DFT results

Mg₂LaZn₃ (P6/mmm) | LDA | cell volume (Z = 1) 114.0 Å³
Na₄NiO₄ (P1̄) | r2SCAN+U | cell volume (Z = 2) 232.7 Å³ | volume per atom 12.93 Å³
Sc₃Zn₂In (P4/mmm) | r²SCAN | unit cell volume 118.7 Å³ | number of atoms in the cell 6
Ru2Pt3 (R-3m) | r²SCAN | conventional cell volume (hexagonal axes) 219.0 Å³ | number of atoms in the cell 15 | volume per atom 14.60 Å³